Computed values

niobium oxytrifluoride [Aem2] / r2SCAN+rVV10 / vibrational free energy at 50 K: 60 meV per atom / vibrational free energy at 100 K: 58 meV per atom / vibrational free energy at 200 K: 47 meV per atom / vibrational free energy at 298 K: 27 meV per atom / vibrational free energy at 600 K: -71 meV per atom / vibrational free energy at 1000 K: -256 meV per atom
CoNb3S6 [P6_322] / r²SCAN / vibrational free energy at 50 K: 48 meV per atom / vibrational free energy at 100 K: 46 meV per atom / vibrational free energy at 200 K: 35 meV per atom / vibrational free energy at 298 K: 16 meV per atom / vibrational free energy at 600 K: -86 meV per atom / vibrational free energy at 1000 K: -278 meV per atom
GaMnO5Sr2 [Ima2] / r2SCAN+U / vibrational free energy at 50 K: 58 meV per atom / vibrational free energy at 100 K: 56 meV per atom / vibrational free energy at 200 K: 46 meV per atom / vibrational free energy at 298 K: 27 meV per atom / vibrational free energy at 600 K: -69 meV per atom / vibrational free energy at 1000 K: -252 meV per atom
F5SrTl [C2/c] / r²SCAN / vibrational free energy at 50 K: 42 meV per atom / vibrational free energy at 100 K: 39 meV per atom / vibrational free energy at 200 K: 25 meV per atom / vibrational free energy at 298 K: 1 meV per atom / vibrational free energy at 600 K: -114 meV per atom / vibrational free energy at 1000 K: -325 meV per atom
sodium hydrosulfide [P2_1/m] / r²SCAN / vibrational free energy at 50 K: 88 meV per atom / vibrational free energy at 100 K: 85 meV per atom / vibrational free energy at 200 K: 69 meV per atom / vibrational free energy at 298 K: 45 meV per atom / vibrational free energy at 600 K: -68 meV per atom / vibrational free energy at 1000 K: -269 meV per atom
BaPd(PO4)2 [C2/m] / r²SCAN / vibrational free energy at 50 K: 87 meV per atom / vibrational free energy at 100 K: 86 meV per atom / vibrational free energy at 200 K: 77 meV per atom / vibrational free energy at 298 K: 62 meV per atom / vibrational free energy at 600 K: -16 meV per atom / vibrational free energy at 1000 K: -172 meV per atom
α-dibismuth trimolybdenum dodecaoxide / r²SCAN / vibrational free energy at 50 K: 67 meV per atom / vibrational free energy at 100 K: 64 meV per atom / vibrational free energy at 200 K: 52 meV per atom / vibrational free energy at 298 K: 32 meV per atom / vibrational free energy at 600 K: -64 meV per atom / vibrational free energy at 1000 K: -246 meV per atom
Cd4SSe3 [Pmn2_1] / r2SCAN+rVV10 / vibrational free energy at 50 K: 24 meV per atom / vibrational free energy at 100 K: 17 meV per atom / vibrational free energy at 200 K: -10 meV per atom / vibrational free energy at 298 K: -47 meV per atom / vibrational free energy at 600 K: -207 meV per atom / vibrational free energy at 1000 K: -478 meV per atom
vacancy-ordered double perovskite Cs2TeBr6 [Fm-3m] / r2SCAN+rVV10 / vibrational free energy at 50 K: 13 meV per atom / vibrational free energy at 100 K: 3 meV per atom / vibrational free energy at 200 K: -33 meV per atom / vibrational free energy at 298 K: -81 meV per atom / vibrational free energy at 600 K: -272 meV per atom / vibrational free energy at 1000 K: -586 meV per atom
BaFeN2 [C2/c] / r²SCAN / vibrational free energy at 50 K: 56 meV per atom / vibrational free energy at 100 K: 52 meV per atom / vibrational free energy at 200 K: 38 meV per atom / vibrational free energy at 298 K: 15 meV per atom / vibrational free energy at 600 K: -93 meV per atom / vibrational free energy at 1000 K: -292 meV per atom
C3GaNSi3 [Pm] / r²SCAN / vibrational free energy at 50 K: 104 meV per atom / vibrational free energy at 100 K: 104 meV per atom / vibrational free energy at 200 K: 100 meV per atom / vibrational free energy at 298 K: 92 meV per atom / vibrational free energy at 600 K: 40 meV per atom / vibrational free energy at 1000 K: -79 meV per atom
AgCr2S4 [Fd-3m] / r²SCAN / vibrational free energy at 50 K: 40 meV per atom / vibrational free energy at 100 K: 38 meV per atom / vibrational free energy at 200 K: 23 meV per atom / vibrational free energy at 298 K: -1 meV per atom / vibrational free energy at 600 K: -117 meV per atom / vibrational free energy at 1000 K: -330 meV per atom